MgZn5Ga6 (space group P2/m, no. 10) by r2SCAN → R(450 nm) 90 %, R(550 nm) 88 %, R(633 nm) 87 %, R(650 nm) 86 %
ThOsH6 (space group R-3m, no. 166), external pressure of 6 GPa by HSE06 → minimum optical phonon frequency ω_min at the Γ point (imaginary modes negative) 78.58 cm⁻¹